Calculated properties

* CaGeHg in P4/nmm, no. 129: LDA (VWN) (remark: doubtful: it includes the strain energy of another functional's geometry) energy relative to the P63/mmc structure 58.04 meV/atom